Computed values

With DFT-r2SCAN, we obtain for Pd4AuSb in C2/m an elastic constant (C46) of -1.0 GPa. With DFT-r2SCAN, we obtain for ordered Ba0.5Sr1.5Au in C2/m an elastic constant (C11) of 27.5 GPa, an elastic constant (C12) of 18.0 GPa, an elastic constant (C13) of 13.3 GPa, an elastic constant (C22) of 36.2 GPa, an elastic constant (C23) of 13.6 GPa and an elastic constant (C33) of 26.7 GPa. Calculations on SrZn2Sn2 in C2/m with DFT-r2SCAN yield an elastic constant (C44) of 34.3 GPa, an elastic constant (C55) of 35.7 GPa, an elastic constant (C66) of 43.1 GPa, an elastic constant (C15) of 10.7 GPa, an elastic constant (C25) of -4.0 GPa and an elastic constant (C35) of -10.1 GPa. Calculations on MgPtSi2 in P21/m with DFT-r2SCAN yield an elastic constant (C11) of 137 GPa, an elastic constant (C12) of 79.4 GPa, an elastic constant (C13) of 91.4 GPa, an elastic constant (C22) of 190 GPa, an elastic constant (C23) of 88.5 GPa and an elastic constant (C33) of 278 GPa. Calculations on SrPtAuAl2 in P4/nmm with DFT-r2SCAN yield an elastic constant (C11) of 128 GPa, an elastic constant (C12) of 61.5 GPa, an elastic constant (C13) of 88.8 GPa, an elastic constant (C33) of 122 GPa, an elastic constant (C44) of 33.0 GPa and an elastic constant (C66) of 15.9 GPa. With r2SCAN+rVV10, we obtain for C9H11NO6S in P-1 an elastic constant (C45) of -0.8 GPa, an elastic constant (C46) of 1.2 GPa and an elastic constant (C56) of -0.7 GPa. With r2SCAN+U, we obtain for MnSc3O7 in P21 an elastic constant (C46) of -3.3 GPa. Calculations on Sr3Pt2Si4 in C2/m with DFT-r2SCAN yield an elastic constant (C11) of 112 GPa, an elastic constant (C12) of 50.5 GPa, an elastic constant (C13) of 57.2 GPa, an elastic constant (C22) of 158 GPa, an elastic constant (C23) of 59.5 GPa and an elastic constant (C33) of 131 GPa. Calculations on Ca2PI in R-3m with r2SCAN+rVV10 yield an elastic constant (C11) of 81.0 GPa, an elastic constant (C12) of 21.6 GPa, an elastic constant (C13) of 20.5 GPa, an elastic constant (C33) of 60.7 GPa, an elastic constant (C44) of 22.4 GPa and an elastic constant (C14) of 3.8 GPa. With DFT-r2SCAN, we obtain for Y4Sc3S8 in C2/m an elastic constant (C44) of 42.7 GPa, an elastic constant (C55) of 41.2 GPa, an elastic constant (C66) of 40.2 GPa, an elastic constant (C15) of -0.7 GPa, an elastic constant (C25) of 0.0 GPa and an elastic constant (C35) of 0.2 GPa. Calculations on Mn2PdPt in I4/mmm with DFT-r2SCAN yield an elastic constant (C11) of 236 GPa, an elastic constant (C12) of 99.2 GPa, an elastic constant (C13) of 137 GPa, an elastic constant (C33) of 248 GPa, an elastic constant (C44) of 113 GPa and an elastic constant (C66) of 99.1 GPa. Calculations on Ti2PdZn8 in C2/m with DFT-r2SCAN yield an elastic constant (C44) of 63.1 GPa, an elastic constant (C55) of 28.7 GPa, an elastic constant (C66) of 62.0 GPa, an elastic constant (C15) of -22.0 GPa, an elastic constant (C25) of -4.6 GPa and an elastic constant (C35) of 28.9 GPa. With r2SCAN+rVV10, we obtain for Al2SnOCl6 in P21/c an elastic constant (C46) of -0.5 GPa. Calculations on La5SbP4 in C2/m with r2SCAN+rVV10 yield an elastic constant (C46) of -14.9 GPa. Calculations on C5H7BClNO2 in Pc with r2SCAN+rVV10 yield an elastic constant (C44) of 11.3 GPa, an elastic constant (C55) of 16.3 GPa, an elastic constant (C66) of 20.8 GPa, an elastic constant (C15) of -5.3 GPa, an elastic constant (C25) of 9.1 GPa and an elastic constant (C35) of -8.8 GPa. With DFT-r2SCAN, we obtain for VWMo6 in Cmmm an elastic constant (C44) of 161 GPa, an elastic constant (C55) of 101 GPa and an elastic constant (C66) of 102 GPa.